Simulation summary

r2SCAN predicts that Ni6Si5 [P21/m] has a shortest Ni–Si distance of 2.19 Å.
r2SCAN predicts that CrNb2Sb5Ti8 [I422, no. 97] has a shortest Cr–Sb distance of 2.66 Å, a Nb–Nb nearest-neighbor distance of 2.66 Å, a shortest Ti–Cr distance of 2.75 Å and a shortest Ti–Sb distance of 2.78 Å.
r2SCAN+rVV10 gives FrNpSe2 [P63/mmc, no. 194] a shortest Np–Se distance of 2.97 Å and a shortest Fr–Se distance of 3.66 Å.
r2SCAN predicts that Pd2PtSr8 [C2/m, no. 12] has a shortest Sr–Pt distance of 2.95 Å and a shortest Sr–Pd distance of 3.08 Å.
r2SCAN gives LaPdPtZn [R3m] a shortest Pt–Zn distance of 2.60 Å, a shortest Pd–Zn distance of 2.62 Å and a shortest La–Pd distance of 3.08 Å.
r2SCAN gives Ba2TiGe2O8 [P4bm] a shortest Ti–O distance of 1.69 Å, a shortest Ge–O distance of 1.71 Å and a shortest Ba–O distance of 2.72 Å.
r2SCAN+U gives CrO6TiV2 [R3, no. 146] a shortest Ti–O distance of 1.91 Å, a shortest Cr–O distance of 1.97 Å and a shortest V–O distance of 1.97 Å.
r2SCAN gives La2P4Pt3Zn [P-4m2, no. 115] a shortest Pt–P distance of 2.42 Å, a shortest Zn–P distance of 2.51 Å and a shortest La–P distance of 3.19 Å.
r2SCAN predicts that Ba6In2O [Fm-3m, no. 225] has a shortest Ba–O distance of 2.70 Å and a shortest Ba–In distance of 3.97 Å.
r2SCAN+rVV10 predicts that Lu2CI2 [P-3m1] has a shortest Lu–C distance of 2.51 Å and a shortest Lu–I distance of 3.03 Å.
r2SCAN gives B4Ca2Ir2Ru3 [Fmmm, no. 69] a shortest Ru–B distance of 2.09 Å, a shortest Ir–B distance of 2.19 Å and a shortest Ca–B distance of 3.01 Å.
r2SCAN gives PdPtTaTi [P4mm, no. 99] a shortest Ti–Pt distance of 2.62 Å and a shortest Ta–Pd distance of 2.68 Å.